{"compound": "Co1 Sn1 W2", "space_group": "#139", "method": "r²SCAN", "net magnetic moment μ [μB per atom]": 0.5}